Calculated properties

Crystal	Symmetry	Method	Remark	Result	observed
orthorhombic Rb₂Co₂O₃	Pnma	r2SCAN+U	-	conduction-band effective mass 0.82 m_e	-
monoclinic RbBaVS₄	P2₁/m	r2SCAN+rVV10	-	conduction-band effective mass 2.70 m_e	-
tetragonal MgZrRh₄Zn₂	P4/mmm	r²SCAN	-	resistivity at 300 K with current parallel to a 9.2 μΩ cm; c-axis resistivity at 300 K 9.1 μΩ cm	-
tetragonal PtHg₂	P4/mmm	r²SCAN	metallic, and in good metals electrons carry most of the heat	electronic contribution to the thermal conductivity at 300 K (Wiedemann–Franz law) 74 W/mK; bulk/shear modulus ratio 3.46; longitudinal sound velocity v_L 3.06 km/s; transverse sound velocity 1.40 km/s; average elastic wave velocity v_m 1.58 km/s; Debye temperature (Θ_D) 167 K; minimum lattice contribution to the thermal conductivity 0.41 W/mK	Debye temperature 167 K (tetragonal, from two-phase Hg63Pt37 sample, Mössbauer recoil-free fraction)
Ni6InBi	P4/mmm	r²SCAN	-	magnetization 0.034 T; spin polarization at E_F -52 %	-
hexagonal Ti₄C₂AsSe	P-6m2	HSE	-	electronic density of states near the Fermi level (within about 0.2 eV) 0.299 states/eV per atom	-
tetragonal CaPdGaGe₂	I4mm	r²SCAN	-	G-modulus 24.5 GPa; modulus of elasticity in tension 66.9 GPa; Poisson's coefficient ν 0.36; theoretical density 6.08 g/cm3; bulk modulus of elasticity 80.6 GPa; elastic anisotropy (universal index) 0.15	-
trigonal dihafnium nitride	P-3m1	r²SCAN	-	G-modulus 112 GPa; modulus of elasticity in tension 280 GPa; Poisson's coefficient ν 0.25; theoretical density 13.2 g/cm3; bulk modulus of elasticity 189 GPa; elastic anisotropy (universal index) 0.85	-